DFT results

SmV$_{2}$O$_{6}$(IO$_{3}$) (Pbcm, #57) by r²SCAN → cell volume V 718.1 Å³, number of formula units Z 4
GeS (F-43m) by LDA → unit cell volume 208.4 Å³, number of formula units Z 4
A15 Nb$_{3}$Ga by GGA-PBEsol → conventional cell volume 134.3 Å³, number of atoms in the cell 8, volume per atom 16.79 Å³
Ta3Ni8Al (R3m) by r²SCAN → unit cell volume (hexagonal axes) 445.6 Å³, number of formula units Z 3, volume per atom 12.38 Å³